At the PBEsol+DMFT level, the barium nickel zinc arsenide Ba2NiZnAs2 (P-6m2) shows an electronic heat capacity coefficient γ of 10.476 mJ/(mol K²).
According to r²SCAN, the niobium nickel germanide NbNi4Ge2 (P42/mnm) has an energy above hull of 88 meV/atom, a cohesive energy of 4.96 eV/atom, a states at Fermi level of 0.77 per eV per atom, an unenhanced Sommerfeld coefficient of 12.74 mJ/(mol K²) and a density of 8.86 g/cm³.
At the r²SCAN level, Hf2Co2Ni5 intermetallic (C2/m) shows an energy above hull of 43 meV/atom, a cohesive energy of 5.41 eV/atom, a states at Fermi level of 0.64 per eV per atom, an unenhanced Sommerfeld coefficient of 13.68 mJ/(mol K²), a density of 11.28 g/cm³ and a formation energy with spin-orbit coupling of -0.368 eV/atom.
At the PET-MAD, anharmonic (SCPH), at 300 K, on a structure that the potential relaxed and DFT didn't level, BaPd2InSn intermetallic (P4/nmm) (temperature: 300) shows a volume at 300 K by SCPH in a learned potential of 24.92 Å³ per atom and a vibrational entropy at 300 K by SCPH in a learned potential of 229.5 J/(mol K).
According to r²SCAN, Zr2CuAl8 (P4/mmm) has an energy above hull of 60 meV/atom, a cohesive energy of 4.38 eV/atom, a states at Fermi level of 0.37 per eV per atom, an unenhanced Sommerfeld coefficient of 9.7 mJ/(mol K²) and a density of 4.16 g/cm³.
According to r2SCAN+rVV10, the hafnium tantalum selenide HfTaSe4 (C2/m) has an energy above hull of 44 meV/atom, a cohesive energy of 5.50 eV/atom, a states at Fermi level of 0.34 per eV per atom, an unenhanced Sommerfeld coefficient of 4.80 mJ/(mol K²), a density of 7.96 g/cm³ and a formation energy with spin-orbit coupling of -1.195 eV/atom.
According to r²SCAN, La5AuSn2 (Pbam) has an energy above hull of 12 meV/atom, a cohesive energy of 4.49 eV/atom, a states at Fermi level of 0.61 per eV per atom, an unenhanced Sommerfeld coefficient of 11.60 mJ/(mol K²), a density of 7.06 g/cm³ and a formation energy with spin-orbit coupling of -0.801 eV/atom.
According to PBEsol+DMFT, the (101) surface of CsCo2P2 (I4/mmm) (14.1 Å film) has an electronic heat capacity coefficient γ of 14.105 mJ/(mol K²).
At the r²SCAN level, the barium silicide BaSi (Cmcm) shows an energy above hull of 13 meV/atom, a cohesive energy of 3.87 eV/atom, a states at Fermi level of 0.38 per eV per atom, an unenhanced Sommerfeld coefficient of 1.80 mJ/(mol K²) and a density of 4.34 g/cm³.
According to r2SCAN+U, Ni2YSbO6 (R3) has an isochoric heat capacity (50 K) of 22 J/(mol K), an isochoric heat capacity (100 K) of 72 J/(mol K), an isochoric heat capacity (200 K) of 151 J/(mol K), an isochoric heat capacity (298 K) of 192 J/(mol K), an isochoric heat capacity (600 K) of 232 J/(mol K) and an isochoric heat capacity (1000 K) of 243 J/(mol K).
At the PBEsol+DMFT level, V2CSb (P63/mmc) (+3% isotropic strain within the (0001) plane) shows an electronic heat capacity coefficient γ of 13.440 mJ/(mol K²).
According to r²SCAN, Mg2NiSn2 intermetallic (C2/m) has an energy above hull of 44 meV/atom, a cohesive energy of 3.12 eV/atom, a states at Fermi level of 0.31 per eV per atom, an unenhanced Sommerfeld coefficient of 3.70 mJ/(mol K²), a density of 5.55 g/cm³ and a formation energy with spin-orbit coupling of -0.198 eV/atom.